Formula	Symmetry	Method	Net moment per formula unit [μB]
Li6SrON2	R-3m	r2SCAN	0.00